r2SCAN run on Ho2Nb3Si4 (P21/c), (100) surface (remark: on (100), next to Ho, Nb and Si, at a higher saddle than the lowest, with the bond at 1.73 Å) finished: E_TS for N2 dissociation in r2SCAN = 0.103 eV